Computed values

According to r2SCAN, Rb2Ni3S4 (space group Fmmm) (at 300 K) has a percentage ratio of third-order to harmonic forces under classical thermal sampling of 21, a percentage of the inverse lifetime of heat-carrying phonons due to four-phonon collisions of 16 and a percentage of lattice thermal conductivity from wave-like tunnelling of 3.
As measured, KIO3 (triclinic, P1) has a refractive index of 1.832 (single crystal, at 500 nm, greatest principal value). At the HSE06+BSE level, hexagonal potassium iodate (space group P6₃, no. 173) shows an E_b (lowest direct exciton) of 3.239 eV, a spectral position of the lowest-energy bright exciton of 3.269 eV and a refractive index at 589 nm including excitonic effects of 1.682.
According to r2SCAN+rVV10, monoclinic (H₃O)₂SiF₆·2H₂O (space group P2₁/c, no. 14) has an occupation n_1s per H atom of 0.4, a band center ε_1s − E_VBM of occupied H states of -6.34 eV, an occupation n_3p per Si atom of 0.6, a band center ε_3p − E_VBM of occupied Si states of -4.31 eV, an occupation n_2p per O atom of 5.0 and a band center ε_2p − E_VBM of occupied O states of -3.41 eV.
At the PBEsol+DMFT level, AlRhNiZn (space group Imm2) shows a theoretical E_g of 0.00 eV.
According to r2SCAN, orthorhombic Sc₃Pt₃Zn (space group Cmcm, no. 63) has a scandium 3d density of states at the Fermi energy per eV per scandium atom of 0.85, a platinum 5d density of states at the Fermi energy per eV per platinum atom of 0.14 and a zinc 3d density of states at the Fermi energy per eV per zinc atom of 0.008.
According to PBEsol, IrHgS4 (space group P2/m) has a B_0 of 60 GPa.
According to r2SCAN+SOC, holes in the valence band of hexagonal SrCuSb (space group P6₃/mmc, no. 194) (remark: The undoped crystal's own electrons and holes change the coefficient by 10 μV/K or more up to 10¹⁹ per cm³ at 300 K, up to 10¹⁹ at 600 K and up to 10²⁰ at 900 K, and the second set's often at heavier doping and lower temperature too. Those values hang on the overlap, and on giving electrons and holes the same relaxation time. r2SCAN can close a real gap. HSE06 gives these bands a gap of 0.23 eV) has a maximum power factor per unit relaxation time (PF/τ) at room temperature of 2.5 ×10¹⁰ W/(m K² s), a maximum power factor per unit relaxation time (PF/τ) at 600 K of 8.8 ×10¹⁰ W/(m K² s) and a maximum power factor per unit relaxation time (PF/τ) at 900 K of 17 ×10¹⁰ W/(m K² s).
According to r2SCAN, Sn at infinite dilution in L10 MnPd (remark: it replaces Mn) has an enthalpy of solution at saturation of 0.75 eV and a misfit volume ΔV of 7.7 Å³ per solute atom.